Simulation summary

[r²SCAN with HSE06 band edges] olivine-type Mg₂SiSe₄, Mg vacancy (VMg), Wyckoff position 4c at (0.23, 0.25, 0.49) (remark: further charges may be stable): emission width at 300 K (electron capture at charge -1) = 0.37 eV
[r²SCAN with HSE06 band edges] BaAl(BO₃)F₂ in P6̄2c, K replacing Ba (KBa) (remark: further charges may be stable): emission width at 300 K (electron capture at charge 0) = 0.92 eV
[r²SCAN with HSE06 band edges] ZnAs₂ in P4₃2₁2, S replacing As (SAs), on the 8b lattice site at 0.0, 0.98, 0.87: emission width at 300 K (hole capture at charge 0) = 0.38 eV
[r²SCAN with HSE06 band edges] Ag2ZnSnS4 in I-4, Sb on Sn's site: emission width at 300 K (hole capture at charge 0) = 0.34 eV
[r²SCAN with HSE06 band edges] YOF in P2₁/c, O on the F site (OF): emission width at 300 K (electron capture at charge 0) = 0.71 eV
[r²SCAN+rVV10 with HSE06 band edges] Mg₂TeSe in I4̄2d, N replacing Se (NSe) (remark: further charges may be stable): emission width at 300 K (electron capture at charge 0) = 0.44 eV
[r²SCAN with HSE06 band edges] Y₂Mo₃O₁₂ in Pba2, H in an interstitial position (Hᵢ): emission width at 300 K (hole capture at charge 0) = 0.75 eV
[r²SCAN+rVV10 with HSE06 band edges] Mg3Se2S in Cc, Li on Mg's site, site 4a at 0.02 0.42 0.01 (remark: further charges may be stable): emission width at 300 K (electron capture at charge 0) = 0.47 eV
[r²SCAN with HSE06 band edges] BaHfF₆ in Cmme, F interstitial (Fᵢ): emission width at 300 K (electron capture at charge 0) = 0.99 eV
[r²SCAN with HSE06 band edges] Ba₂LaAg₅S₆ in C2/m, S vacancy (VS), atomic position 4i: 0.41, 0, 0.26 (remark: further charges may be stable; From another starting structure this defect rearranged the whole cell, so a lower form exists, its energies are upper limits, and its levels may be wrong): emission width at 300 K (electron capture at charge +2) = 0.47 eV
[r²SCAN with HSE06 band edges] rocksalt MgSe, Sc replacing Mg (ScMg) (remark: further charges may be stable): emission width at 300 K (hole capture at charge 0) = 0.36 eV
[r²SCAN+rVV10 with HSE06 band edges] α-MoO₃, H in an interstitial position (Hᵢ) (remark: further charges may be stable): emission width at 300 K (hole capture at charge 0) = 0.47 eV